Simulation summary

With r²SCAN, we obtain for Zr5AgSb3 in P63/mcm a thermal pressure at 300 K (a) of 3.2 MPa/K, a thermal pressure at 300 K (b) of 3.2 MPa/K and a thermal pressure at 300 K (c) of 4.0 MPa/K.